{"formula": "orthorhombic Pt2HfGe", "sg": "Cmcm", "xc": "r²SCAN", "net moment [μB/formula unit]": 0.00}
{"formula": "alpha-SnO", "sg": "P4/nmm", "xc": "r2SCAN+U", "net magnetic moment [μB per formula unit]": 0.00}
{"formula": "monoclinic Ti3B8O6N8", "sg": "P21", "xc": "r²SCAN", "total spin moment per formula unit [μB]": 0.00}
{"formula": "trigonal KFe3CrO7", "sg": "P3", "xc": "r²SCAN", "magnetic moment [μB per formula unit]": 0.00}
{"formula": "monoclinic ZnCrF5", "sg": "C2/c", "xc": "r²SCAN", "magnetic moment [μB per formula unit]": 0.00}
{"formula": "rhombohedral CaAl3(BO3)4", "sg": "R32", "xc": "r²SCAN", "magnetic moment [μB/formula unit]": 1.0}
{"formula": "tetragonal W8Cr", "sg": "I4/mmm", "xc": "GGA-PBEsol", "net magnetic moment [μB/formula unit]": 0.00}
{"formula": "rhombohedral MnPd", "sg": "R-3m", "xc": "LDA (VWN)", "remark": "not the ground state", "total spin moment [μB/formula unit]": 4.19}
{"formula": "orthorhombic TaRhP", "sg": "Pnma", "xc": "r²SCAN", "total magnetic moment per formula unit [μB]": 0.00}
{"formula": "tetragonal LaTh3Fe8Ge8", "sg": "P4/mmm", "xc": "r²SCAN", "total spin moment [μB per formula unit]": 0.00}
{"formula": "monoclinic Li2Sc2B2TeO10", "sg": "P21/c", "xc": "r²SCAN", "total magnetic moment per formula unit [μB]": 0.00}
{"formula": "monoclinic Ti47VBeGe47", "sg": "Pm", "xc": "r²SCAN", "remark": "the magnetic order is undecided", "total spin moment [μB/formula unit]": 0.10}
{"formula": "scheelite-type PbMoO4", "xc": "r2SCAN+rVV10", "M_tot [μB per formula unit]": 0.00}
{"formula": "cubic Co7Pd", "sg": "Fm-3m", "xc": "r²SCAN", "total magnetization per formula unit [μB]": 13.69}
{"formula": "orthorhombic InAl4P5", "sg": "Pna21", "xc": "r2SCANh", "total magnetic moment [μB per formula unit]": 0.00}
{"formula": "orthorhombic Hf2MoNbO8", "sg": "Amm2", "xc": "GGA-PBE", "remark": "doubtful: the run may have ended in a false, metastable or unconverged electronic or spin state", "total magnetic moment [μB per formula unit]": 0.00}
{"formula": "Pb27Ti2IrO33", "sg": "P1", "xc": "r2SCAN+rVV10", "remark": "the magnetic order is undecided", "total magnetic moment per formula unit [μB]": 1.00}
{"formula": "rhombohedral Na3PbTi2(CN2)6", "sg": "R3", "xc": "r²SCAN", "remark": "the magnetic order is undecided", "magnetic moment per formula unit [μB]": 1.00}
{"formula": "SrHf3P4", "sg": "R-3m", "xc": "r²SCAN", "net magnetic moment [μB per formula unit]": 0.00}
{"formula": "cubic KLiMoCl6", "sg": "F-43m", "xc": "WC", "remark": "another spin order may be lower", "net moment [μB/formula unit]": 2.00}
{"formula": "tetragonal KCu2S2", "sg": "I4/mmm", "xc": "rev-vdW-DF2", "magnetic moment [μB/formula unit]": 0.00}
{"formula": "Ru2B", "sg": "P63/mmc", "xc": "r²SCAN", "net moment [μB/formula unit]": 0.00}
{"formula": "tetragonal Ca2MgO2Br2", "sg": "I4/mmm", "xc": "r²SCAN", "magnetic moment per formula unit [μB]": 0.00}
{"formula": "NaBa3Pu2O9", "sg": "P1", "xc": "r2SCAN+U", "total spin moment per formula unit [μB]": 0.00}